First-principles data

r2SCAN meta-GGA predicts that La2MgGa4Al3 in P-4m2 has a lanthanum electric field gradient (Vzz) of 4.54 ×10²¹ V/m², a lanthanum electric field gradient (EFG) asymmetry parameter of 0.52, an absolute value of the nuclear quadrupole coupling constant of lanthanum of 22.6 MHz, a frequency of the uppermost La NQR line of 4.71 MHz, a magnesium electric field gradient (Vzz) of -0.98 ×10²¹ V/m² and a magnesium electric field gradient (EFG) asymmetry parameter of 0.00. r2SCAN meta-GGA predicts that BaY2Zn6 in #191 has a zinc electric field gradient (Vzz) of 7.16 ×10²¹ V/m², a zinc electric field gradient (EFG) asymmetry parameter of 0.38, an absolute value of the nuclear quadrupole coupling constant of zinc of 21.1 MHz and a frequency of the uppermost Zn NQR line of 6.17 MHz. r2SCAN meta-GGA predicts that Ta6WRu3 in #11 has a tungsten electric field gradient (Vzz) of 19.3 ×10²¹ V/m² and a tungsten electric field gradient (EFG) asymmetry parameter of 0.15. r2SCAN meta-GGA predicts that Zr2Ni4Al3 in Cmce has a zirconium electric field gradient (Vzz) of 5.50 ×10²¹ V/m², a zirconium electric field gradient (EFG) asymmetry parameter of 0.61, an absolute value of the nuclear quadrupole coupling constant of zirconium of 23.4 MHz and a frequency of the uppermost Zr NQR line of 6.61 MHz. r2SCAN meta-GGA gives FeNiP in #129 a phosphorus electric field gradient (Vzz) of -2.91 ×10²¹ V/m² and a phosphorus electric field gradient (EFG) asymmetry parameter of 0.00. r2SCAN meta-GGA predicts that Ti2MnFeIr2Al2 in #115 has an iron electric field gradient (Vzz) of 0.67 ×10²¹ V/m², an iron electric field gradient (EFG) asymmetry parameter of 0.00, an aluminum electric field gradient (Vzz) of 0.27 ×10²¹ V/m² and an aluminum electric field gradient (EFG) asymmetry parameter of 0.33. r2SCAN meta-GGA predicts that CaRuIrP2 in I-4m2 has a calcium electric field gradient (Vzz) of -1.15 ×10²¹ V/m², a calcium electric field gradient (EFG) asymmetry parameter of 0.00, an absolute value of the nuclear quadrupole coupling constant of calcium of 1.14 MHz, a frequency of the uppermost Ca NQR line of 0.244 MHz and a ruthenium electric field gradient (EFG) asymmetry parameter of 0.00. r2SCAN meta-GGA gives Ti9Nb4Al11 in #65 a niobium electric field gradient (Vzz) of 1.40 ×10²¹ V/m², a niobium electric field gradient (EFG) asymmetry parameter of 0.93, an absolute value of the nuclear quadrupole coupling constant of niobium of 10.8 MHz and a frequency of the uppermost Nb NQR line of 1.67 MHz. r2SCAN meta-GGA predicts that MgPt2Au in #123 has a magnesium electric field gradient (Vzz) of -0.53 ×10²¹ V/m², a magnesium electric field gradient (EFG) asymmetry parameter of 0.00, an absolute value of the nuclear quadrupole coupling constant of magnesium of 2.53 MHz and a frequency of the uppermost Mg NQR line of 0.759 MHz. r2SCAN meta-GGA gives ScHfNi in Pnma a scandium electric field gradient (Vzz) of -1.40 ×10²¹ V/m², a scandium electric field gradient (EFG) asymmetry parameter of 0.10, an absolute value of the nuclear quadrupole coupling constant of scandium of 7.44 MHz, a frequency of the uppermost Sc NQR line of 1.59 MHz, a hafnium electric field gradient (Vzz) of 12.3 ×10²¹ V/m² and a hafnium electric field gradient (EFG) asymmetry parameter of 0.04. r2SCAN meta-GGA gives Ba3IrO6 in Fm-3m an oxygen electric field gradient (Vzz) of 5.14 ×10²¹ V/m², an oxygen electric field gradient (EFG) asymmetry parameter of 0.04, an absolute value of the nuclear quadrupole coupling constant of oxygen of 3.18 MHz and a frequency of the uppermost O NQR line of 0.953 MHz. r2SCAN meta-GGA gives Tl2Zn3RuF12 in #166 a thallium electric field gradient (Vzz) of 2.29 ×10²¹ V/m², a thallium electric field gradient (EFG) asymmetry parameter of 0.00, a zinc electric field gradient (Vzz) of 7.28 ×10²¹ V/m², a zinc electric field gradient (EFG) asymmetry parameter of 0.29, an absolute value of the nuclear quadrupole coupling constant of zinc of 21.5 MHz and a frequency of the uppermost Zn NQR line of 6.34 MHz.